Simulation summary

According to HSE06+SOC, electrons in Li3PS4 in Pmn21 has a S (600 K, doping 1e+18 cm⁻³) of -683 uV/K, a S (600 K, doping 1e+19 cm⁻³) of -485 uV/K, a S (600 K, doping 1e+20 cm⁻³) of -290 uV/K and a S (600 K, doping 1e+21 cm⁻³) of -108 uV/K. At the r2SCAN+SOC level, hole transport in Zn4InAs3 in R-3m (remark: The undoped crystal's own electrons and holes change the coefficient by 10 μV/K or more up to 10²¹ per cm³ at 300 K, up to 10²¹ at 600 K and up to 10²¹ at 900 K, and the second set's often at heavier doping and lower temperature too. Those values, of which some even have their sign reversed, hang on the overlap, and on giving electrons and holes the same relaxation time. r2SCAN can close a real gap. HSE06 gives these bands no gap) shows a S (600 K, doping 1e+18 cm⁻³) of -12 uV/K, a S (600 K, doping 1e+19 cm⁻³) of -12 uV/K and a S (600 K, doping 1e+20 cm⁻³) of -11 uV/K. According to r2SCAN+SOC, hole transport in BaIrIn4 in Pmma (remark: The undoped crystal's own electrons and holes change the coefficient by 10 μV/K or more up to 10²⁰ per cm³ at 300 K, up to 10²¹ at 600 K and up to 10²¹ at 900 K, and the second set's often at heavier doping and lower temperature too. Those values hang on the overlap, and on giving electrons and holes the same relaxation time. HSE06 gives these bands no gap) has a S (600 K, doping 1e+18 cm⁻³) of 13 uV/K, a S (600 K, doping 1e+19 cm⁻³) of 13 uV/K, a S (600 K, doping 1e+20 cm⁻³) of 13 uV/K and a S (600 K, doping 1e+21 cm⁻³) of 10 uV/K. At the r2SCAN+SOC level, hole transport in ZrTiO4 in P1 shows a S (600 K, doping 1e+18 cm⁻³) of 739 uV/K, a S (600 K, doping 1e+19 cm⁻³) of 541 uV/K, a S (600 K, doping 1e+20 cm⁻³) of 344 uV/K and a S (600 K, doping 1e+21 cm⁻³) of 165 uV/K. According to r2SCAN+SOC, electron carriers in Y3GaC in Pm-3m (remark: The undoped crystal's own electrons and holes change the coefficient by 10 μV/K or more up to 10²⁰ per cm³ at 300 K, up to 10²⁰ at 600 K and up to 10²¹ at 900 K, and the second set's often at heavier doping and lower temperature too. Those values hang on the overlap, and on giving electrons and holes the same relaxation time. r2SCAN can close a real gap. HSE06 gives these bands no gap) has a S (600 K, doping 1e+18 cm⁻³) of -21 uV/K, a S (600 K, doping 1e+19 cm⁻³) of -24 uV/K, a S (600 K, doping 1e+20 cm⁻³) of -51 uV/K and a S (600 K, doping 1e+21 cm⁻³) of -71 uV/K. At the HSE06+SOC level, hole transport in Ir2Se3 in R-3c shows a S (600 K, doping 1e+18 cm⁻³) of 536 uV/K, a S (600 K, doping 1e+19 cm⁻³) of 346 uV/K, a S (600 K, doping 1e+20 cm⁻³) of 207 uV/K and a S (600 K, doping 1e+21 cm⁻³) of 107 uV/K. According to HSE06+SOC, electrons in ScNbS4 in C2/m has a S (600 K, doping 1e+18 cm⁻³) of -128 uV/K, a S (600 K, doping 1e+19 cm⁻³) of -316 uV/K, a S (600 K, doping 1e+20 cm⁻³) of -197 uV/K and a S (600 K, doping 1e+21 cm⁻³) of -67 uV/K. According to r2SCAN+SOC, holes in Y3AlC in Pm-3m (remark: The undoped crystal's own electrons and holes change the coefficient by 10 μV/K or more up to 10²⁰ per cm³ at 300 K, up to 10²¹ at 600 K and up to 10²¹ at 900 K, and the second set's often at heavier doping and lower temperature too. Those values, of which some even have their sign reversed, hang on the overlap, and on giving electrons and holes the same relaxation time. r2SCAN can close a real gap. HSE06 gives these bands no gap) has a S (600 K, doping 1e+18 cm⁻³) of -27 uV/K, a S (600 K, doping 1e+19 cm⁻³) of -25 uV/K, a S (600 K, doping 1e+20 cm⁻³) of -3 uV/K and a S (600 K, doping 1e+21 cm⁻³) of 89 uV/K.